First-principles data

Formula, Space group, Method, Result
Pd2In2O7, Fd-3m, r2SCAN, average vibrational frequency of the palladium atoms 278 1/cm; average vibrational frequency of the indium atoms 151 1/cm; average vibrational frequency of the oxygen atoms 482 1/cm
CuCo2(AsO4)2, P-1, r2SCAN+U, average vibrational frequency of the copper atoms 207 1/cm; average vibrational frequency of the cobalt atoms 201 1/cm; average vibrational frequency of the arsenic atoms 327 1/cm; average vibrational frequency of the oxygen atoms 471 1/cm